| Compound | Symmetry | System | Method | Lattice thermal conductivity within one 100 nm grain (a) [W/(m K)] | Lattice thermal conductivity within one 100 nm grain (b) [W/(m K)] | Lattice thermal conductivity within one 100 nm grain (c) [W/(m K)] |
|---|---|---|---|---|---|---|
| LaY7O12 | I2_12_12_1, orthorhombic | 300 K | r2SCAN meta-GGA | 4.5 | 4.1 | 4.3 |
| Dy3CuSiS7 | P6_3, hexagonal | 300 K | r2SCAN meta-GGA | 1.2 | 1.2 | 1.8 |
| Sr2VO4Cl | Pbcm, orthorhombic | 300 K | r2SCAN meta-GGA | 1.5 | 2.1 | 1.7 |
| CaMnP2O7 | P-1 | at 600 K | r2SCAN+U | 1.5 | 1.3 | 1.6 |
| lanthanum cobalt manganite | P2_1/c, monoclinic | 600 K | r2SCAN+U | 2.2 | 2.0 | 2.0 |
| SnSeS | P6_3mc, hexagonal | 600 K | r2SCAN+rVV10 | 4.0 | 4.0 | 0.47 |
| HgZn2Se3 | Cc | at 300 K | r2SCAN+rVV10 | 0.98 | 0.81 | 1.1 |
| Mg3Ni3MnO8 | R-3m, rhombohedral | 600 K | r2SCAN+U | 4.6 | 4.6 | 5.1 |
| Sm4Ge3S12 | R3c, rhombohedral | 300 K | r2SCAN meta-GGA | 0.39 | 0.39 | 0.71 |
| ZnSe2O5 | Pbcn | at 300 K | r2SCAN meta-GGA | 1.9 | 1.4 | 1.7 |
| SrMn3(PO4)3 | Imma, orthorhombic | 300 K | r2SCAN+U | 2.8 | 2.0 | 3.1 |
| Ca2LaTaN4 | Pmn2_1, orthorhombic | 300 K | r2SCAN meta-GGA | 5.8 | 3.2 | 6.7 |
| GaCrSbO6 | P4_2nm, tetragonal | 600 K | r2SCAN+U | 5.7 | 5.7 | 5.5 |
| beta-chromium phosphate | - | 600 K | r2SCAN+U | 12 | 8.4 | 9.5 |
| GaS2 | P-1, triclinic | 600 K | r2SCAN+rVV10 | 3.9 | 0.58 | 2.6 |
| BYF | C2/m, monoclinic | 300 K | r2SCAN meta-GGA | 2.5 | 2.0 | 2.8 |